First-principles data

BEEF-vdW predicts that MnPtAg2 in P4/mmm (at 2.5 GPa) has a density of states N(E) averaged over approximately E$_{F}$ ± 0.2 eV of 0.380 states/eV per atom, an avg. Fermi velocity v$_{F}$ of 5.408 10⁵ m/s, an electron spin polarization in an energy window around E$_{F}$ of -35.52 % and a maximum atom-resolved spin moment of 4.168 μ_B.
the study of a defect (r2SCAN, along one configuration coordinate) predicts that Ag substituting for Al (AgAl) in B3 AlP has a full width at half maximum of the defect emission at 300 K of 0.25 eV and a defect Huang-Rhys factor S of 3.8.
r2SCAN with HSE06 band edges predicts that Ti on the Sn site (TiSn) in cubic barium titanium tin oxide Ba$_{2}$TiSnO$_{6}$ in Fm$\bar{3}$m (remark: further charges may be stable) has a PL band width W(300 K) for hole capture by the -1 state of 0.50 eV.
r2SCAN gives rhombohedral Zr$_{2}$V$_{3}$Ru intermetallic in R$\bar{3}$m a CIELAB lightness L* of 83, a CIELAB a* (+ red, − green) of 3, a b* value of 3 and a CIELAB chroma C* of 4.
r2SCAN predicts that K2RuO2 in P-42m has a formation energy of -1.18 eV/atom.
r2SCAN predicts that tetragonal Mg$_{3}$BN$_{3}$ in P4/mmm has a Mg RMS displacement per axis at 298 K of 0.077 Å, a B RMS displacement per axis at 298 K of 0.080 Å and a N RMS displacement per axis at 298 K of 0.081 Å.
HSE06 gives the (010) surface of GaAl2N3 in Cc (9.4 Å film) an E$_{surf}$ of 2.21 J m⁻².
r2SCAN predicts that tetragonal KH$_{4}$F$_{5}$ in I4$_{1}$/a has an upper limit of the phonon spectrum of 3404 1/cm, a ⟨ω$_{ph}$⟩ of 755 1/cm, a Debye temperature from the mean phonon frequency of 1449 K, a width of the largest phonon bandgap of 2004 1/cm, an energy of zero-point lattice vibrations of 140.5 meV atom⁻¹ and a specific heat capacity at constant volume c$_{V}$ (T = 298 K) of 1.14 J/g·K.
PBEsol predicts that CoPd2Se2 in Ibam has an average volume per atom of 15.3 A^3/atom.
r2SCAN gives trigonal calcium nickel rhodium arsenide Ca$_{3}$Ni$_{2}$Rh$_{2}$As$_{4}$ in P$\bar{3}$m1 a ⟨V$_{Bader}$⟩(Ca) of 13.6 Å3, a ⟨V$_{Bader}$⟩(Ni) of 17.7 Å3, a ⟨V$_{Bader}$⟩(Rh) of 19.8 Å3 and a ⟨V$_{Bader}$⟩(As) of 24.2 Å3.
HSE06 predicts that orthorhombic lanthanum tantalum oxide LaTaO$_{4}$ in Cmc2$_{1}$ has a calculated band gap E$_{g}$ of 4.95 eV.
r2SCAN gives tetragonal Sr$_{2}$CuIn$_{7}$ intermetallic in P$\bar{4}$m2 an Im ε$_{inter}$ at ħω = 0.5 eV of 41, an Im ε$_{inter}$ at ħω = 0.75 eV of 28, an Im ε$_{inter}$ at ħω = 1 eV of 27, an Im ε$_{inter}$ at ħω = 1.25 eV of 26, an Im ε$_{inter}$ at ħω = 1.5 eV of 31 and an Im ε$_{inter}$ at ħω = 2 eV of 25.
HSE06 gives cubic KTaO$_{3}$ ((110) biaxial strain, ε = -1%) a calculated band gap E$_{g}$ of 3.51 eV. Experiment gives unstrained KTaO3 (perovskite, Pm-3m) a band gap of 3.6 eV.
r2SCAN+rVV10 and r2SCAN predicts that orthorhombic barium dysprosium copper telluride BaDyCuTe$_{3}$ in Cmcm has a frequency of the strongest IR mode of 113 1/cm, an intensity of the strongest IR band of 271 km/mol, an IR intensity summed over all modes of 928 km/mol and a highest LO frequency of the IR-active modes of 173 1/cm.
r2SCAN with spin–orbit coupling predicts that conduction electrons in monoclinic BaTiGeO$_{5}$ in C2/c has a S (600 K, doping 1e+18 cm⁻³) of -711 μV K⁻¹, a S (600 K, doping 1e+19 cm⁻³) of -513 μV K⁻¹, a S (600 K, doping 1e+20 cm⁻³) of -319 μV K⁻¹ and a S (600 K, doping 1e+21 cm⁻³) of -141 μV K⁻¹.
PET-OMat-S (machine-learned potential) gives tetragonal BaCuSn intermetallic in P4/nmm (remark: without LO-TO splitting) a maximum zone-center phonon frequency (no LO-TO splitting) of 147 1/cm.